First-principles data

La<sub>6</sub>BiSb<sub>2</sub>As<sub>3</sub> (C2/m)
functional: r2SCAN+rVV10
energy above hull: 19 meV/atom
cohesive energy: 5.18 eV/atom
states at Fermi level: 0.07 per eV per atom
unenhanced Sommerfeld coefficient: 1.9 mJ/(mol K²)
density: 6.48 g/cm³
formation energy with spin-orbit coupling: -1.626 eV/atom

tantalum chromium silicide Ta<sub>4</sub>CrSi<sub>3</sub> (I4/mcm)
functional: DFT (r2SCAN)
energy above hull: 22 meV/atom
cohesive energy: 6.72 eV/atom
states at Fermi level: 0.45 per eV per atom
unenhanced Sommerfeld coefficient: 8.40 mJ/(mol K²)
density: 11.82 g/cm³
formation energy with spin-orbit coupling: -0.567 eV/atom

ScMg<sub>8</sub>Pt<sub>6</sub> intermetallic (R-3)
functional: DFT (r2SCAN)
energy above hull: 61 meV/atom
cohesive energy: 4.26 eV/atom
states at Fermi level: 0.35 per eV per atom
unenhanced Sommerfeld coefficient: 12.4 mJ/(mol K²)
density: 8.38 g/cm³
formation energy with spin-orbit coupling: -0.779 eV/atom

Rh<sub>4</sub>SiAs<sub>3</sub> (Pm)
functional: DFT (r2SCAN)
energy above hull: 30 meV/atom
cohesive energy: 5.00 eV/atom
states at Fermi level: 0.36 per eV per atom
unenhanced Sommerfeld coefficient: 6.88 mJ/(mol K²)
density: 9.11 g/cm³

MoFe2Pt5 (Pbam)
functional: DFT (r2SCAN)
energy above hull: 68 meV/atom
cohesive energy: 5.70 eV/atom
states at Fermi level: 0.63 per eV per atom
unenhanced Sommerfeld coefficient: 11.92 mJ/(mol K²)
density: 16.77 g/cm³
formation energy with spin-orbit coupling: -0.264 eV/atom

Co<sub>3</sub>Pd<sub>5</sub> intermetallic (P4/mmm)
functional: DFT (r2SCAN)
energy above hull: 23 meV/atom
cohesive energy: 4.34 eV/atom
states at Fermi level: 0.79 per eV per atom
unenhanced Sommerfeld coefficient: 14.88 mJ/(mol K²)
density: 10.81 g/cm³

Sr3Pt2Sn4 (C2/m)
functional: DFT (r2SCAN)
energy above hull: 39 meV/atom
cohesive energy: 4.12 eV/atom
states at Fermi level: 0.25 per eV per atom
unenhanced Sommerfeld coefficient: 5.31 mJ/(mol K²)
density: 7.71 g/cm³
formation energy with spin-orbit coupling: -0.790 eV/atom

V<sub>3</sub>Br<sub>7</sub>Cl (P3m1)
functional: r2SCAN+U+rVV10
energy above hull: 16 meV/atom
states at Fermi level: 0.58 per eV per atom
unenhanced Sommerfeld coefficient: 15.2 mJ/(mol K²)
density: 4.35 g/cm³

strontium bismuth manganese oxide SrBiMn<sub>2</sub>O<sub>6</sub> (Cm)
functional: r2SCAN+U
energy above hull: 10 meV/atom
states at Fermi level: 0.11 per eV per atom
unenhanced Sommerfeld coefficient: 2.6 mJ/(mol K²)
density: 7.12 g/cm³
formation energy with spin-orbit coupling: -2.072 eV/atom

Sc3Zr3RuBi2 (P-62m)
functional: DFT (r2SCAN)
energy above hull: 79 meV/atom
cohesive energy: 4.95 eV/atom
states at Fermi level: 1.11 per eV per atom
unenhanced Sommerfeld coefficient: 23.58 mJ/(mol K²)
density: 7.40 g/cm³
formation energy with spin-orbit coupling: -0.483 eV/atom

Y5GeP4 (I4/m)
functional: DFT (r2SCAN)
energy above hull: 66 meV/atom
cohesive energy: 5.43 eV/atom
states at Fermi level: 0.37 per eV per atom
unenhanced Sommerfeld coefficient: 8.7 mJ/(mol K²)
density: 4.56 g/cm³

TaCrGe (P-62m)
functional: DFT (r2SCAN)
energy above hull: 12 meV/atom
cohesive energy: 5.32 eV/atom
states at Fermi level: 0.59 per eV per atom
unenhanced Sommerfeld coefficient: 4.20 mJ/(mol K²)
density: 11.11 g/cm³
formation energy with spin-orbit coupling: -0.215 eV/atom

V<sub>2</sub>RhIr intermetallic (Amm2)
functional: DFT (r2SCAN)
energy above hull: 0.0 meV/atom
cohesive energy: 6.01 eV/atom
states at Fermi level: 0.39 per eV per atom
unenhanced Sommerfeld coefficient: 3.72 mJ/(mol K²)
density: 12.2 g/cm³
formation energy with spin-orbit coupling: -0.531 eV/atom

lanthanum palladium phosphide La<sub>2</sub>Pd<sub>6</sub>P (R-3m)
functional: DFT (r2SCAN)
energy above hull: 28 meV/atom
cohesive energy: 4.87 eV/atom
states at Fermi level: 0.56 per eV per atom
unenhanced Sommerfeld coefficient: 11.88 mJ/(mol K²)
density: 9.43 g/cm³

Sr2Zn3In5 (P-4m2)
functional: DFT (r2SCAN)
energy above hull: 52 meV/atom
cohesive energy: 2.37 eV/atom
states at Fermi level: 0.31 per eV per atom
unenhanced Sommerfeld coefficient: 7.4 mJ/(mol K²)
density: 6.26 g/cm³

SrNi2Ge (Pmmn)
functional: DFT (r2SCAN)
energy above hull: 0.0 meV/atom
cohesive energy: 4.16 eV/atom
states at Fermi level: 0.35 per eV per atom
unenhanced Sommerfeld coefficient: 3.36 mJ/(mol K²)
density: 6.05 g/cm³

Ba<sub>8</sub>IrAu<sub>2</sub> intermetallic (C2/m)
functional: DFT (r2SCAN)
energy above hull: 18 meV/atom
cohesive energy: 3.14 eV/atom
states at Fermi level: 0.63 per eV per atom
unenhanced Sommerfeld coefficient: 16.3 mJ/(mol K²)
density: 5.08 g/cm³
formation energy with spin-orbit coupling: -0.370 eV/atom

Pd<sub>2</sub>Pt<sub>3</sub>Cu<sub>2</sub> intermetallic (C2/m)
functional: DFT (r2SCAN)
energy above hull: 61 meV/atom
cohesive energy: 4.78 eV/atom
states at Fermi level: 0.96 per eV per atom
unenhanced Sommerfeld coefficient: 15.82 mJ/(mol K²)
density: 15.37 g/cm³
formation energy with spin-orbit coupling: -0.065 eV/atom

plutonium tin telluride PuSn<sub>4</sub>Te<sub>5</sub> (I4/mmm)
functional: r2SCAN+rVV10
energy above hull: 58 meV/atom
cohesive energy: 3.51 eV/atom
states at Fermi level: 0.29 per eV per atom
unenhanced Sommerfeld coefficient: 6.8 mJ/(mol K²)
density: 7.02 g/cm³
formation energy with spin-orbit coupling: -0.461 eV/atom

Mn2GaB2 (Cmmm)
functional: DFT (r2SCAN)
energy above hull: 89 meV/atom
cohesive energy: 4.62 eV/atom
states at Fermi level: 0.29 per eV per atom
unenhanced Sommerfeld coefficient: 3.45 mJ/(mol K²)
density: 6.72 g/cm³

Ni<sub>2</sub>InSn intermetallic (Pmm2)
functional: DFT (r2SCAN)
energy above hull: 30 meV/atom
cohesive energy: 3.95 eV/atom
states at Fermi level: 0.52 per eV per atom
unenhanced Sommerfeld coefficient: 4.92 mJ/(mol K²)
density: 8.58 g/cm³
formation energy with spin-orbit coupling: -0.213 eV/atom

thorium iron phosphide ThFe<sub>4</sub>P<sub>2</sub> (Pnnm)
functional: DFT (r2SCAN)
energy above hull: 59 meV/atom
cohesive energy: 5.07 eV/atom
states at Fermi level: 0.48 per eV per atom
unenhanced Sommerfeld coefficient: 7.98 mJ/(mol K²)
density: 8.48 g/cm³
formation energy with spin-orbit coupling: -0.590 eV/atom

Zn4InAs3 (R-3m)
functional: DFT (r2SCAN)
energy above hull: 93 meV/atom
cohesive energy: 2.25 eV/atom
states at Fermi level: 0.11 per eV per atom
unenhanced Sommerfeld coefficient: 2.08 mJ/(mol K²)
density: 5.87 g/cm³

silver antimonide Ag<sub>2</sub>Sb (C2/m)
functional: DFT (r2SCAN)
energy above hull: 102 meV/atom
cohesive energy: 2.66 eV/atom
states at Fermi level: 0.33 per eV per atom
unenhanced Sommerfeld coefficient: 2.37 mJ/(mol K²)
density: 9.06 g/cm³
formation energy with spin-orbit coupling: 0.103 eV/atom

CaPd2In2 (P4/nmm)
functional: DFT (r2SCAN)
energy above hull: 71 meV/atom
cohesive energy: 3.66 eV/atom
states at Fermi level: 0.45 per eV per atom
unenhanced Sommerfeld coefficient: 5.35 mJ/(mol K²)
density: 7.10 g/cm³

Ca2Pt3ZnGe4 (P-4m2)
functional: DFT (r2SCAN)
energy above hull: 26 meV/atom
cohesive energy: 4.55 eV/atom
states at Fermi level: 0.39 per eV per atom
unenhanced Sommerfeld coefficient: 9.2 mJ/(mol K²)
density: 9.02 g/cm³
formation energy with spin-orbit coupling: -0.723 eV/atom

Zr6Co5Ni (Immm)
functional: DFT (r2SCAN)
energy above hull: 32 meV/atom
cohesive energy: 5.51 eV/atom
states at Fermi level: 0.60 per eV per atom
unenhanced Sommerfeld coefficient: 17.2 mJ/(mol K²)
density: 7.55 g/cm³

potassium scandium chromium telluride K<sub>3</sub>Sc<sub>3</sub>CrTe<sub>8</sub> (R-3m)
functional: r2SCAN+rVV10
energy above hull: 46 meV/atom
cohesive energy: 3.83 eV/atom
states at Fermi level: 0.15 per eV per atom
unenhanced Sommerfeld coefficient: 5.5 mJ/(mol K²)
density: 4.48 g/cm³
formation energy with spin-orbit coupling: -1.216 eV/atom

Y2CoB6 (Pbam)
functional: DFT (r2SCAN)
energy above hull: 34 meV/atom
cohesive energy: 6.17 eV/atom
states at Fermi level: 0.20 per eV per atom
unenhanced Sommerfeld coefficient: 4.23 mJ/(mol K²)
density: 5.32 g/cm³

Ca2AuZnN (P21/m)
functional: DFT (r2SCAN)
energy above hull: 53 meV/atom
cohesive energy: 3.52 eV/atom
states at Fermi level: 0.35 per eV per atom
unenhanced Sommerfeld coefficient: 4.10 mJ/(mol K²)
density: 6.16 g/cm³
formation energy with spin-orbit coupling: -0.750 eV/atom

calcium gold aluminum germanide Ca<sub>3</sub>AuAl<sub>3</sub>Ge<sub>2</sub> (P-62m)
functional: DFT (r2SCAN)
energy above hull: 0.0 meV/atom
cohesive energy: 3.82 eV/atom
states at Fermi level: 0.13 per eV per atom
unenhanced Sommerfeld coefficient: 2.70 mJ/(mol K²)
density: 4.86 g/cm³
formation energy with spin-orbit coupling: -0.696 eV/atom

hafnium titanium nitride HfTi<sub>4</sub>N (C2/c)
functional: DFT (r2SCAN)
energy above hull: 50 meV/atom
cohesive energy: 5.68 eV/atom
states at Fermi level: 0.60 per eV per atom
unenhanced Sommerfeld coefficient: 8.46 mJ/(mol K²)
density: 6.72 g/cm³
formation energy with spin-orbit coupling: -0.697 eV/atom